| Crystal | Symmetry | Case | Theory | Remark | Result |
|---|---|---|---|---|---|
| ordered W<sub>0.5</sub>Mo<sub>0.5</sub>S<sub>2</sub> | Cmm2, #35 | nickel-on-tungsten substitution, under the most favorable growth conditions for the defect | r²SCAN+rVV10 with HSE06 band edges | - | defect formation energy at the valence band maximum (q = -4) 8.19 eV |
| huntite-type HoAl<sub>3</sub>(BO<sub>3</sub>)<sub>4</sub> | - | magnesium-on-aluminum substitution, under the most favorable growth conditions for the defect | r²SCAN with HSE06 band edges | further charges may be stable | defect formation energy at the valence band maximum (q = 0) 1.65 eV; defect formation energy at the valence band maximum (q = -1) 3.40 eV |
| SrLaAsSe | R3m, #160 | magnesium-on-lanthanum substitution, under the most favorable growth conditions for the defect | r²SCAN+rVV10 with HSE06 band edges | - | defect formation energy at the valence band maximum (q = 0) 1.75 eV; defect formation energy at the valence band maximum (q = -1) 1.78 eV |
| Sr<sub>3</sub>Ga<sub>3</sub>SbSi<sub>2</sub>O<sub>14</sub> | P321, #150 | gallium vacancy, under the most favorable growth conditions for the defect | r²SCAN with HSE06 band edges | - | defect formation energy at the valence band maximum (q = -3) 13.31 eV |
| AgCuHgSiSe<sub>4</sub> | I-4, #82 | silicon vacancy, under the most favorable growth conditions for the defect | r²SCAN with HSE06 band edges | further charges may be stable | defect formation energy at the valence band maximum (q = +2) 1.80 eV; defect formation energy at the valence band maximum (q = +1) 2.35 eV; defect formation energy at the valence band maximum (q = 0) 2.34 eV; defect formation energy at the valence band maximum (q = -2) 3.80 eV; defect formation energy at the valence band maximum (q = -3) 5.00 eV; defect formation energy at the valence band maximum (q = -4) 6.49 eV |
| Y<sub>2</sub>ZnS<sub>4</sub> | Pnma, #62 | vanadium-on-zinc substitution, under the most favorable growth conditions for the defect | r²SCAN with HSE06 band edges | further charges may be stable | defect formation energy at the valence band maximum (q = +3) -2.01 eV; defect formation energy at the valence band maximum (q = +2) -1.70 eV; defect formation energy at the valence band maximum (q = +1) -1.04 eV; defect formation energy at the valence band maximum (q = 0) 0.94 eV; defect formation energy at the valence band maximum (q = -1) 4.08 eV; defect formation energy at the valence band maximum (q = -2) 7.63 eV |
| ordered Ge<sub>0.5</sub>Si<sub>0.5</sub>S<sub>2</sub> | I-4, #82 | silicon vacancy, under the most favorable growth conditions for the defect | r²SCAN with HSE06 band edges | further charges may be stable | defect formation energy at the valence band maximum (q = +2) -0.01 eV; defect formation energy at the valence band maximum (q = +1) 1.20 eV; defect formation energy at the valence band maximum (q = 0) 1.87 eV; defect formation energy at the valence band maximum (q = -1) 4.55 eV; defect formation energy at the valence band maximum (q = -2) 6.99 eV |
| BaSi<sub>7</sub>N<sub>10</sub> | Pc, #7 | interstitial silicon, under the most favorable growth conditions for the defect | r²SCAN with HSE06 band edges | further charges may be stable | defect formation energy at the valence band maximum (q = -4) 22.61 eV |
| δ-WO<sub>3</sub> | - | carbon-on-oxygen substitution, 2i site at (0.22, 0.03, 1.01), under the growth conditions most favorable for the defect | r²SCAN with HSE06 band edges | further charges may be stable | defect formation energy at the valence band maximum (q = 0) 4.23 eV; defect formation energy at the valence band maximum (q = -2) 10.38 eV |
| cubic Dy<sub>2</sub>O<sub>3</sub> | - | cobalt in an interstitial position, under the most favorable growth conditions for the defect | r²SCAN with HSE06 band edges | - | defect formation energy at the valence band maximum (q = +4) -4.32 eV; defect formation energy at the valence band maximum (q = +3) -4.19 eV; defect formation energy at the valence band maximum (q = +2) -2.96 eV; defect formation energy at the valence band maximum (q = +1) -0.18 eV; defect formation energy at the valence band maximum (q = 0) 4.02 eV; defect formation energy at the valence band maximum (q = -1) 8.58 eV |
| KAgO | I4/mmm | Cd on Ag's site, in the growth that favours it most | r²SCAN with HSE06 band edges | - | defect formation energy at the valence band maximum (q = +1) -0.38 eV; defect formation energy at the valence band maximum (q = 0) 1.62 eV; defect formation energy at the valence band maximum (q = -1) 4.31 eV |
| Zn2OS | I-42d | interstitial S, in the growth that favours it most | r²SCAN with HSE06 band edges | - | defect formation energy at the valence band maximum (q = +4) 2.02 eV; defect formation energy at the valence band maximum (q = +3) 1.99 eV; defect formation energy at the valence band maximum (q = +2) 1.44 eV; defect formation energy at the valence band maximum (q = +1) 2.08 eV; defect formation energy at the valence band maximum (q = 0) 2.79 eV |
| AgInS<sub>2</sub> | R-3m, #166 | interstitial silver, under the most favorable growth conditions for the defect | r²SCAN with HSE06 band edges | - | defect formation energy at the valence band maximum (q = +1) -0.13 eV; defect formation energy at the valence band maximum (q = 0) 0.77 eV |
| enargite-type Cu<sub>3</sub>PSe<sub>4</sub> | - | chlorine-on-selenium substitution, 4b (0.24 0.66 0.62), allowed μ<sub>i</sub> giving the lowest defect E<sub>form</sub> | r²SCAN with HSE06 band edges | - | defect formation energy at the valence band maximum (q = -1) 1.36 eV |
| AgCd2GaSe4 | I-42m | Ga vacancy, in the growth that favours it most | r²SCAN+rVV10 with HSE06 band edges | further charges may be stable | defect formation energy at the valence band maximum (q = -3) 5.35 eV |
| Mg4Nb2O9 | P-3c1 | O vacancy, site 6f at 0.29 0 0.25, in the growth that favours it most | r²SCAN with HSE06 band edges | further charges may be stable | defect formation energy at the valence band maximum (q = +2) -4.77 eV; defect formation energy at the valence band maximum (q = +1) -1.64 eV; defect formation energy at the valence band maximum (q = 0) 1.99 eV |
| 21R-SiC | - | boron-on-carbon substitution, 3a site (0, 0, 0.04), most favorable growth conditions for the defect | r²SCAN with HSE06 band edges | - | defect formation energy at the valence band maximum (q = +1) 1.52 eV; defect formation energy at the valence band maximum (q = 0) 1.92 eV; defect formation energy at the valence band maximum (q = -1) 3.00 eV |
| Ga<sub>2</sub>GeTe | I-42d, #122 | nickel-on-gallium substitution, under the most favorable growth conditions for the defect | r²SCAN+rVV10 with HSE06 band edges | - | defect formation energy at the valence band maximum (q = 0) 2.51 eV; defect formation energy at the valence band maximum (q = -1) 2.71 eV; defect formation energy at the valence band maximum (q = -2) 3.51 eV; defect formation energy at the valence band maximum (q = -3) 4.82 eV |
| CaMgB<sub>14</sub> | Imma, #74 | magnesium vacancy, under the most favorable growth conditions for the defect | r²SCAN with HSE06 band edges | - | defect formation energy at the valence band maximum (q = +2) 0.64 eV; defect formation energy at the valence band maximum (q = +1) 0.88 eV; defect formation energy at the valence band maximum (q = 0) 1.61 eV; defect formation energy at the valence band maximum (q = -1) 2.42 eV; defect formation energy at the valence band maximum (q = -2) 3.75 eV |
| CsErZnSe3 | Cmcm | Zn vacancy, in the growth that favours it most | r²SCAN+rVV10 with HSE06 band edges | - | defect formation energy at the valence band maximum (q = +2) 1.09 eV; defect formation energy at the valence band maximum (q = +1) 1.77 eV; defect formation energy at the valence band maximum (q = 0) 1.48 eV; defect formation energy at the valence band maximum (q = -1) 1.92 eV; defect formation energy at the valence band maximum (q = -2) 2.99 eV |
| Y<sub>2</sub>Se<sub>3</sub> | Fddd, #70 | hafnium-on-yttrium substitution, at (0.12, 0.12, 0.04), Wyckoff 16g, synthesis conditions most conducive to this defect | r²SCAN+rVV10 with HSE06 band edges | - | defect formation energy at the valence band maximum (q = +1) -1.55 eV; defect formation energy at the valence band maximum (q = 0) 0.50 eV |
| Ba2YAlSe5 | P-1 | Ba vacancy, site 2i at 0.13 0.48 0.29, in the growth that favours it most | r²SCAN+rVV10 with HSE06 band edges | further charges may be stable | defect formation energy at the valence band maximum (q = +4) 2.10 eV; defect formation energy at the valence band maximum (q = +3) 1.71 eV; defect formation energy at the valence band maximum (q = +2) 1.80 eV; defect formation energy at the valence band maximum (q = 0) 2.56 eV; defect formation energy at the valence band maximum (q = -1) 2.83 eV; defect formation energy at the valence band maximum (q = -2) 3.66 eV |
| BiSbTe<sub>3</sub> | R3m, #160 | antisite tellurium on the antimony sublattice, under the most favorable growth conditions for the defect | r²SCAN+rVV10 with HSE06 band edges | - | defect formation energy at the valence band maximum (q = +1) 0.29 eV; defect formation energy at the valence band maximum (q = 0) 0.75 eV; defect formation energy at the valence band maximum (q = -1) 1.20 eV |
| BiCoSe | P2<sub>1</sub>3, #198 | nitrogen-on-selenium substitution, under the most favorable growth conditions for the defect | r²SCAN with HSE06 band edges | - | defect formation energy at the valence band maximum (q = +1) 3.37 eV; defect formation energy at the valence band maximum (q = 0) 4.16 eV |